bct indium(001) deposited on rutile-type ruthenium dioxide (100); r2SCAN+rVV10; ideal work of separation 1.62 J/m2; smallest cross-interface atomic separation 2.05 Å; ΔΦ (In relative to RuO2) -1.71 eV
titanium dioxide (101) [P42/mnm] deposited on rutile-type cobalt(II) fluoride (101); r2SCAN+rVV10; ideal work of separation 2.21 J/m2; smallest cross-interface atomic separation 2.00 Å; interface dipole barrier -0.58 eV
rhombohedral aluminum carbide (0001) deposited on cubic boron phosphide (111)B; r2SCAN+rVV10; ideal work of separation 2.10 J/m2; smallest cross-interface atomic separation 1.62 Å; interface dipole barrier -3.06 eV
tetragonal Mn2Au(001) deposited on tetragonal barium triselenide (001); r2SCAN+rVV10 (remark: this method failed a lab check: work of separation); ideal work of separation 2.62 J/m2
cubic hafnium carbide (100) deposited on hexagonal zinc oxide (10-10); r2SCAN+rVV10 (remark: this method failed a lab check: work of separation); ideal work of separation 1.52 J/m2
cubic LaZn(100) deposited on tantalum nitride (10-11) [P-62m]; r2SCAN+rVV10; ideal work of separation 2.75 J/m2; smallest cross-interface atomic separation 2.56 Å; ΔΦ (LaZn relative to TaN) 0.14 eV
orthorhombic LaRh(010) deposited on cubic TbHg(110); r2SCAN+rVV10; ideal work of separation 1.67 J/m2; smallest cross-interface atomic separation 2.71 Å; ΔΦ (LaRh relative to TbHg) -0.93 eV
cubic ZrRu(110) deposited on hexagonal tungsten carbide (10-11), fit 2; r2SCAN+rVV10; ideal work of separation 4.56 J/m2; smallest cross-interface atomic separation 2.35 Å; ΔΦ (ZrRu relative to WC) 0.0561 eV
P63/mmc Co(10-10) on Pm-3m TiIr3(100); r2SCAN+rVV10; ideal work of separation 5.02 J/m2; smallest cross-interface atomic separation 2.37 Å; ΔΦ (Co relative to TiIr3) -0.293 eV
cubic Laves phase PrMg2(111) deposited on hexagonal CaTa4O11(11-20); r2SCAN+rVV10 (remark: this method failed a lab check: work of separation); ideal work of separation 2.10 J/m2
P63/mmc Mo2GaC(0001) on P-3m1 SrZn2P2(0001); r2SCAN+rVV10 (remark: this method failed a lab check: work of separation); ideal work of separation 2.78 J/m2
cubic lanthanum hafnate (110) deposited on cubic gallium antimonide (110); r2SCAN+rVV10; ideal work of separation 0.434 J/m2; smallest cross-interface atomic separation 1.90 Å; interface dipole barrier -1.11 eV
cubic niobium nitride (100) deposited on anticotunnite cesium sulfide (001); r2SCAN+rVV10 (remark: this method failed a lab check: work of separation); ideal work of separation 0.513 J/m2
MAX-phase Zr2InN(0001) deposited on cubic scandium dodecaboride (111); r2SCAN+rVV10; ideal work of separation 6.03 J/m2; smallest cross-interface atomic separation 2.23 Å; ΔΦ (Zr2InN relative to ScB12) -1.39 eV
monoclinic SrBi2O4(100) deposited on monoclinic aluminum niobate (110); r2SCAN+rVV10; ideal work of separation 0.876 J/m2; smallest cross-interface atomic separation 1.96 Å; interface dipole barrier -2.45 eV
face-centered cubic silver(111) deposited on orthorhombic strontium carbonate (001), fit 2; r2SCAN+rVV10 (remark: this method failed a lab check: work of separation); ideal work of separation 0.430 J/m2
YLF(112) (scheelite type)/chromium(110) interface; r2SCAN+rVV10 (remark: this method failed a lab check: a work of adhesion's change between two substrates); ideal work of separation 0.87 J/m2; work of adhesion (limited to the metal's work of cohesion) 0.87 J/m2; contact angle (CA) 136 °
Pnma GeSe(001) on Pna21 ZnGeN2(010); r2SCAN+rVV10; ideal work of separation 0.685 J/m2; smallest cross-interface atomic separation 1.96 Å; interface dipole barrier -0.281 eV
aluminum nitride (11−20) (wurtzite type)/copper(001) interface; r2SCAN+rVV10 (remark: this method failed its lab check); ideal work of separation 1.83 J/m2; work of adhesion (limited to the metal's work of cohesion) 1.83 J/m2; contact angle (CA) 95 °
Pnma Ir2Si(001) on Fm-3m TiN(100); r2SCAN+rVV10; ideal work of separation 2.34 J/m2; smallest cross-interface atomic separation 1.95 Å; ΔΦ (Ir2Si relative to TiN) 2.37 eV
I4/m Hf5Te4(110) on P2/c GdTaO4(001); r2SCAN+rVV10 (remark: this method failed a lab check: work of separation); ideal work of separation 0.89 J/m2
cubic lanthanum oxide (110) deposited on cubic germanium telluride (110); r2SCAN+rVV10; ideal work of separation 0.83 J/m2; smallest cross-interface atomic separation 1.81 Å; interface dipole barrier -2.57 eV
tetragonal copper(I) sulfide (101) deposited on cubic lead titanate (100); r2SCAN+rVV10; ideal work of separation 0.63 J/m2; smallest cross-interface atomic separation 1.95 Å; interface dipole barrier 0.86 eV
Fe(110) on TaN(10−10) (tungsten carbide structure); r2SCAN+rVV10; ideal work of separation 3.26 J/m2; work of adhesion (limited to the metal's work of cohesion) 3.26 J/m2; contact angle (CA) 81.4 °; interface spacing 1.73 Å
Cmcm Pd3Te2(010) on Ia-3 La2O3(110); r2SCAN+rVV10 (remark: this method failed a lab check: work of separation); ideal work of separation 0.936 J/m2
P-3m1 SnS2(0001) on Fm-3m Rb2O(111); r2SCAN+rVV10; ideal work of separation 0.508 J/m2; smallest cross-interface atomic separation 3.29 Å; interface dipole barrier 3.53 eV
cubic LaCd(100) deposited on cubic barium zirconate (100); r2SCAN+rVV10 (remark: this method failed a lab check: work of separation); ideal work of separation 1.99 J/m2
stannite-type Cu2CdSnTe4(001) deposited on cubic germanium(100); r2SCAN+rVV10; ideal work of separation 0.919 J/m2; smallest cross-interface atomic separation 2.42 Å; interface dipole barrier 0.165 eV
rhombohedral gallium borate (10-11) deposited on tetragonal HgCdTe2(100) [zincblende (110)]; r2SCAN+rVV10; ideal work of separation 0.38 J/m2; smallest cross-interface atomic separation 2.20 Å; interface dipole barrier -0.28 eV
bct indium(001) deposited on rhombohedral LiPb(10-11); r2SCAN+rVV10; ideal work of separation 0.917 J/m2; smallest cross-interface atomic separation 3.07 Å; ΔΦ (In relative to LiPb) -0.0674 eV
F-43m ErAuSn(110) on Pnma Sb2S3(100); r2SCAN+rVV10; ideal work of separation 1.34 J/m2; smallest cross-interface atomic separation 2.56 Å; interface dipole barrier -0.441 eV
triclinic In4Sn3O12(001) deposited on α-BaCu2Se2(001); r2SCAN+rVV10; ideal work of separation 1.30 J/m2; smallest cross-interface atomic separation 2.54 Å